| crystal | symmetry | case | theory | remark | result |
|---|---|---|---|---|---|
| diamond cubic Si | Fd-3m | Pt_Si-Te_Si | hybrid DFT (HSE06) | another spin is within 0.1 eV | μ_spin(q = 0) 0 Bohr magnetons |
| zinc-blende ZnTe | - | N_Te-N_Te | hybrid DFT (HSE06) | - | μ_spin(q = -2) 0 Bohr magnetons |
| sapphire (Al2O3) | - | Ge_Al-La_Al | hybrid DFT (HSE06) | some electrons of Ge_Al–La_Al(-3) may be the host's own | μ_spin(q = -3) 0 Bohr magnetons |
| BN | F-43m | O on N's site next to interstitial H | hybrid DFT (HSE06) | - | μ_spin(q = +2) 0 Bohr magnetons; μ_spin(q = 0) 0 Bohr magnetons |
| C | Fd-3m | Be_C-Sn_C | hybrid DFT (HSE06) | - | μ_spin(q = +1) 1 Bohr magnetons; μ_spin(q = 0) 0 Bohr magnetons; μ_spin(q = -1) 1 Bohr magnetons; μ_spin(q = -2) 0 Bohr magnetons |
| InGaZnO4 | P2/m | vacancy of O next to a vacancy of Zn, an ordered alloy | hybrid DFT (HSE06) | - | μ_spin(q = 0) 0 Bohr magnetons |
| hexagonal GeO2 | - | Hf_Ge-V_Ge | hybrid DFT (HSE06) | the host may rearrange around Hf_Ge–v_Ge(+1); another spin is within 0.1 eV | μ_spin(q = +1) 3 Bohr magnetons |
| CuAu-type GaInAs2 | - | Si_Ga-V_In, ordered alloy | hybrid DFT (HSE06) | Si_Ga–v_In can rearrange into a lower defect | μ_spin(q = 0) 2 Bohr magnetons |
| alpha-GaN | - | Al_Ga-C_N | hybrid DFT (HSE06) | - | μ_spin(q = +3) 0 Bohr magnetons; μ_spin(q = 0) 1 Bohr magnetons; μ_spin(q = -1) 0 Bohr magnetons |
| rhombohedral LaAlO3 | R-3c | N on O's site next to N on O's site | hybrid DFT (HSE06) | - | μ_spin(q = +4) 0 Bohr magnetons; μ_spin(q = +3) 1 Bohr magnetons; μ_spin(q = +2) 2 Bohr magnetons; μ_spin(q = +1) 1 Bohr magnetons; μ_spin(q = 0) 0 Bohr magnetons; μ_spin(q = -2) 0 Bohr magnetons |
| monoclinic ZrO2 | P21/c | V_Zr-H_i | hybrid DFT (HSE06) | the host may rearrange around v_Zr–H_i(+1) | μ_spin(q = +1) 0 Bohr magnetons |
| bixbyite In2O3 | Ia-3 | N on O's site next to Ti on In's site | hybrid DFT (HSE06) | N_O–Ti_In(+5) may not be converged | μ_spin(q = +5) 1 Bohr magnetons |
| 4H-SiC | - | C_i-F_i | hybrid DFT (HSE06) | the host may rearrange around C_i–F_i(+3) | μ_spin(q = +3) 0 Bohr magnetons |
| monoclinic HfO2 | P21/c | Lu_Hf-Lu_Hf | hybrid DFT (HSE06) | the host may rearrange around Lu_Hf–Lu_Hf(0) | μ_spin(q = 0) 0 Bohr magnetons |
| HfZrO4 | Pc | Sr on Hf's site next to Ti on Hf's site, an ordered alloy | hybrid DFT (HSE06) | the host may rearrange around Sr_Hf–Ti_Hf(+1); a lower state of Sr_Hf–Ti_Hf(+1) may be missing | μ_spin(q = +1) 1 Bohr magnetons |
| zinc-blende ZnS | F-43m | Ag on Zn's site next to Na on Zn's site | hybrid DFT (HSE06) | the host may rearrange around Ag_Zn–Na_Zn(+1) | μ_spin(q = +1) 1 Bohr magnetons |